First-principles data

Q: What does PBEsol give for Y₃PS₂ [#164]?
A: The unit cell volume (6 atoms) is 125.5 Å³.

Task: estimate the HSEsol result for Al₂SbAs [#122].
Answer: unit cell volume 407.2 Å³ and number of atoms in the cell 16

Q: What does MACE-MPA-0 (machine-learned potential) give for NaLuO₂ [#141]?
A: The unit cell volume is 208.1 Å³, the number of atoms in the cell is 16 and the volume per atom is 13.00 Å³.

Task: estimate the r²SCAN+SOC result for Sr₃Ga₂SnPb [#44].
Answer: unit cell volume 438.4 Å³ and number of atoms in the cell 14

Task: estimate the PBEsol result for Mg₂Pd₃Sb [#164].
Answer: unit cell volume 98.05 Å³ and number of atoms in the cell 6

Task: estimate the r²SCAN+rVV10 result for BaNH [I4mm].
Answer: unit cell volume (Z = 2) 102.8 Å³ and volume per atom 17.13 Å³

Q: What does r²SCAN+rVV10 give for TlSb₃(N₃)₁₂ [#1]?
A: The unit cell volume is 544.0 Å³, the number of formula units Z is 1 and the volume per atom is 13.60 Å³.

Task: estimate the r²SCAN result for Ho₃Mg₃PdIn₂H₃ [#189].
Answer: unit cell volume 214.8 Å³ and number of formula units Z 1

Q: What does r²SCAN give for Ca₂Rh₅AgSi₂ [#127]?
A: The unit cell volume is 327.4 Å³ and the number of atoms in the cell is 20.

Q: What does r²SCAN give for FeGa₂ [#139]?
A: The unit cell volume is 80.46 Å³ and the number of atoms in the cell is 6.

Task: estimate the r²SCAN+rVV10 result for Li₂CaTeI₂ [#160].
Answer: unit cell volume (hexagonal axes) 570.4 Å³ and number of formula units Z 3

Q: What does PBEsol give for TiO2(B) [C2/m]?
A: The unit cell volume (Z = 8) is 283.9 Å³.

Q: What does PBEsol give for AgInTe₂ [#122]?
A: The unit cell volume is 528.0 Å³, the number of atoms in the cell is 16 and the volume per atom is 33.00 Å³.

Q: What does SevenNet-0 (machine-learned potential) give for Ag₃HBr₂ [#164]?
A: The unit cell volume (6 atoms) is 120.8 Å³.

Task: estimate the PET-OMAD-S (machine-learned potential) result for NbAs [#109].
Answer: unit cell volume (Z = 4) 137.7 Å³

Task: estimate the PBE result for La₂FeAl₈ [#123].
Answer: unit cell volume (Z = 1) 219.7 Å³

Task: estimate the r²SCAN+D3(BJ)-ATM+SOC result for BiSbSe3 [P2/m].
Answer: unit cell volume 281.5 Å³, number of atoms in the cell 10 and volume per atom 28.15 Å³

Q: What does PBEsol give for K2NaYCl6 [R-3]?
A: The unit cell volume (hexagonal axes) is 847.7 Å³ and the number of formula units Z is 3.

Task: estimate the r²SCAN result for Ti₅AlMo₃Ni₃ [#35].
Answer: unit cell volume 345.7 Å³, number of atoms in the cell 24 and volume per atom 14.40 Å³

Task: estimate the r²SCAN result for V₃Co₃Ga₂ [#160].
Answer: unit cell volume (hexagonal axes) 294.5 Å³ and number of formula units Z 3

Task: estimate the PBE+U result for Co₂TcO₄ [#74].
Answer: unit cell volume (28 atoms) 317.0 Å³

Q: What does r²SCAN give for La3Zn7Ga4 [C2/m]?
A: The unit cell volume (Z = 2) is 549.4 Å³.

Q: What does PET-OMat-S (machine-learned potential) give for MgBe₄SSe₄ [#160]?
A: The unit cell volume (hexagonal axes, Z = 3) is 553.7 Å³.

Q: What does PBEsol give for NbMo₆ [#166]?
A: The unit cell volume (hexagonal axes) is 327.5 Å³ and the number of atoms in the cell is 21.

Task: estimate the optB86b-vdW result for Ni₂AlSi₂ [#164].
Answer: unit cell volume 63.81 Å³ and number of formula units Z 1

Q: What does PBEsol give for Cu?
A: The unit cell volume (4 atoms) is 46.18 Å³.

Q: What does r²SCAN+U give for V₂O₅ [#12]?
A: The unit cell volume (Z = 4) is 379.1 Å³.

Task: estimate the HSE06 result for HgAl₂Te₂Se₂ [#1].
Answer: unit cell volume 207.0 Å³ and number of atoms in the cell 7

Task: estimate the optPBE-vdW result for W₂S₃Se [#6].
Answer: unit cell volume 118.0 Å³ and number of formula units Z 1

Q: What does r²SCAN give for SmBiS₃ [#62]?
A: The unit cell volume is 486.4 Å³ and the number of formula units Z is 4.

Q: What does r²SCAN give for SrAg2GeSi [I4mm]?
A: The unit cell volume (Z = 2) is 208.2 Å³ and the volume per atom is 20.82 Å³.

Q: What does PBE give for CoNiSnSi [#99]?
A: The unit cell volume (Z = 1) is 57.76 Å³.